DFT results

Q: What does DFT-r2SCAN give for Sc₂CoZn (space group Fm-3m, cubic)?
A: The mean Bader charge on scandium atoms is 1.44 e, the mean Bader charge on cobalt atoms is -1.54 e and the mean Bader charge on zinc atoms is -1.33 e.

Q: What does DFT-r2SCAN give for Mg₂CrTi₃S₈ (space group R-3m, rhombohedral)?
A: The Cr 3d electron count per atom (filled states) is 4.6, the occupied Cr 3d band center relative to the Fermi level is -2.94 eV, the Ti 3d electron count per atom (filled states) is 2.6, the occupied Ti 3d band center relative to the Fermi level is -2.83 eV, the S 3p electron count per atom (filled states) is 4.9 and the occupied S 3p band center relative to the Fermi level is -3.85 eV.

Task: estimate the DFT-r2SCAN result for Sc2RuPt (space group P4/mmm).
Answer: electronic density of states N(E_F) with SO coupling 0.27 per eV per atom and cohesive energy including spin-orbit coupling 5.84 eV per atom

Task: estimate the DFT-r2SCAN result for La₂TiPt₄Si₃ (space group P-4m2, tetragonal).
Answer: spectral position of the reflectivity minimum 540 nm and R at the reflectance dip 40 %

Task: estimate the DFT-r2SCAN result for Er₃Ni₆Si₂ (space group Im-3m, cubic).
Answer: Drude plasma energy ħΩ_p 1.41 eV, root-mean-square Fermi velocity 2.26 ×10⁵ m/s and resistivity–mean free path product (ρλ) 60.5 ×10⁻¹⁶ Ω m²

Task: estimate the DFT-r2SCAN result for keatite (SiO₂).
Answer: ordinary refractive index 1.511 and refractive index n_c (E ∥ c) 1.502
When SiO2 (quartz) is measured, the refractive index is 1.5442 (single crystal, in the basal plane, ordinary ray). When SiO2 (α-quartz, P3121) is measured, the refractive index is 1.544 (along c, electronic long-wavelength limit, extrapolated from dispersion).

Task: estimate the G0W0+BSE result for SiF4 (space group C2/c).
Answer: binding energy E_bind of the lowest momentum-direct exciton 3.116 eV, lowest bright exciton energy 11.05 eV and refractive index at 589 nm including excitonic effects 1.316

Q: What does r2SCAN+rVV10 give for C₁₈H₁₄N₂O₅ (space group Cmc2₁, orthorhombic)?
A: The hull distance is 249 meV per atom, the cohesive energy E_c is 5.23 eV per atom and the theoretical density is 1.56 g cm⁻³.

Task: estimate the DFT-PBEsol result for the (100) surface plane of CrIr (space group Cmmm, orthorhombic) (8.6 Å film).
Answer: surface energy σ 3.3 J/m2

Q: What does DFT-r2SCAN give for TmIrSn (space group P-62m, hexagonal)?
A: The ħω_ph at 50% of cumulative ρ(77 K) is 7.4 meV.

Task: estimate the DFT-r2SCAN result for the (111) surface plane of ZrZn₂In (space group P4/mmm, tetragonal).
Answer: adsorption energy of intact NH₃ (r²SCAN) -0.92 eV

Q: What does DFT-r2SCAN give for CaPdSeO₆ (space group P312, trigonal)?
A: The rms thermal displacement of O atoms parallel to c at 298 K is 0.088 Å and the 298 K rms displacement ⟨u_⊥c²⟩^(1/2) of oxygen atoms is 0.077 Å.

Q: What does DFT-r2SCAN give for Cu₂Al₂SeS₃ (space group C2, monoclinic) (-1% uniaxial strain along [010])?
A: The atomic volume is 19 Å^3/atom.

Q: What does r2SCAN+rVV10 give for the Bi(0001)–1L ZrSe₃ interface (remark: the sheet didn't stay whole)?
A: The ideal work of separation (unrelaxed) is 0.562 J/m2, the out-of-plane spacing between the 2D layer and the electrode is 2.874 Å, the contact work function is 4.208 eV and the vacuum level (VL) shift due to the added sheet is 1.236 eV.

Task: estimate the DFT-r2SCAN result for SrNiGeSi₂ (space group I4mm, tetragonal).
Answer: bulk modulus K 90 GPa

Q: What does DFT-r2SCAN give for Sc₈C₃OS₃ (space group R-3m, rhombohedral)?
A: The bulk modulus K is 126 GPa.